formula; space group; functional; result
Nb₂Co₂Au; No. 127; DFT (r2SCAN); "nearest-neighbour Nb–Co distance 2.50 Å; nearest-neighbour Co–Au distance 2.73 Å"
Ti5Ga2Sn; I4/mcm; DFT (r2SCAN); "shortest Ga–Ga distance 2.60 Å; nearest-neighbour Ti–Ga distance 2.65 Å; nearest-neighbour Ti–Sn distance 2.84 Å"
CaPt₄In; No. 216; DFT (r2SCAN); "shortest Pt–Pt distance 2.68 Å; nearest-neighbour Ca–Pt distance 3.15 Å; nearest-neighbour Pt–In distance 3.15 Å"
Ta₄CuGe; No. 97; DFT (r2SCAN); "nearest-neighbour Cu–Ge distance 2.51 Å; nearest-neighbour Ta–Ge distance 2.67 Å"
SrY4Se5; R-3m; r²SCAN+rVV10; "nearest-neighbour Y–Se distance 2.85 Å; nearest-neighbour Sr–Se distance 3.04 Å"
ZnF₆; No. 2; r²SCAN+rVV10; "shortest F–F distance 1.44 Å; nearest-neighbour Zn–F distance 1.95 Å"
Ca₂RuGe₂; No. 12; DFT (r2SCAN); "nearest-neighbour Ru–Ge distance 2.44 Å; nearest-neighbour Ca–Ge distance 2.96 Å"
Ca₃Cu₆Sn₅; No. 71; DFT (r2SCAN); "nearest-neighbour Cu–Sn distance 2.61 Å; shortest Cu–Cu distance 2.64 Å; nearest-neighbour Ca–Cu distance 3.13 Å"
BaWO₄; No. 14; DFT (r2SCAN); "nearest-neighbour W–O distance 1.76 Å; nearest-neighbour Ba–O distance 2.57 Å"
Pb2Tb2O7; Fd-3m; DFT (r2SCAN); "nearest-neighbour Pb–O distance 2.16 Å; nearest-neighbour Tb–O distance 2.31 Å"
W₅Mo₆Al; No. 71; DFT (r2SCAN); "nearest-neighbour W–Mo distance 2.70 Å; nearest-neighbour Mo–Al distance 2.75 Å"
Mg₇Zn₂Ga₂; No. 12; DFT (r2SCAN); "nearest-neighbour Zn–Ga distance 2.73 Å; nearest-neighbour Mg–Zn distance 2.74 Å; nearest-neighbour Mg–Ga distance 2.78 Å"
C3H10N2TeZn; Pbcm; r²SCAN+rVV10; "nearest-neighbour N–H distance 1.02 Å; nearest-neighbour H–C distance 1.10 Å; nearest-neighbour N–Zn distance 2.08 Å; nearest-neighbour Zn–Te distance 2.58 Å"
La3Cu4Ga7; C2/m; DFT (r2SCAN); "shortest Cu–Cu distance 2.49 Å; nearest-neighbour Cu–Ga distance 2.50 Å; shortest Ga–Ga distance 2.63 Å; nearest-neighbour La–Ga distance 3.10 Å"
Ca₁₃Pd₂; No. 2; DFT (r2SCAN); "nearest-neighbour Ca–Pd distance 2.82 Å; shortest Ca–Ca distance 3.96 Å"
LaGe₃; No. 194; DFT (r2SCAN); "shortest Ge–Ge distance 2.67 Å; nearest-neighbour La–Ge distance 3.23 Å"
Y; No. 42; DFT (r2SCAN); shortest Y–Y distance 3.55 Å
Zn₁₁Sn; No. 141; DFT (r2SCAN); "shortest Zn–Zn distance 2.56 Å; nearest-neighbour Zn–Sn distance 3.25 Å"
V₄O₉; No. 62; r²SCAN+U; nearest-neighbour V–O distance 1.58 Å
Rb2PbP2S6; R-3m; r²SCAN+rVV10; "nearest-neighbour P–S distance 2.02 Å; nearest-neighbour Pb–S distance 2.90 Å; nearest-neighbour Rb–S distance 3.52 Å"
Ni₂RhSn; No. 12; DFT (r2SCAN); "nearest-neighbour Ni–Sn distance 2.56 Å; shortest Ni–Ni distance 2.59 Å; nearest-neighbour Ni–Rh distance 2.62 Å"
C₁₃H₉ClFNO; No. 9; r²SCAN+rVV10; "nearest-neighbour H–N distance 1.02 Å; nearest-neighbour C–H distance 1.08 Å; nearest-neighbour C–O distance 1.23 Å; nearest-neighbour C–F distance 1.35 Å; shortest C–C distance 1.38 Å; nearest-neighbour C–Cl distance 1.73 Å"
C13H17N3O4; P-1; r²SCAN+rVV10; "nearest-neighbour H–N distance 1.03 Å; nearest-neighbour C–H distance 1.08 Å; nearest-neighbour O–N distance 1.24 Å; nearest-neighbour C–O distance 1.26 Å; nearest-neighbour C–N distance 1.30 Å; shortest C–C distance 1.36 Å"
Sc2Co2Sn; Immm; DFT (r2SCAN); "shortest Co–Co distance 2.19 Å; nearest-neighbour Co–Sn distance 2.61 Å; nearest-neighbour Sc–Co distance 2.76 Å"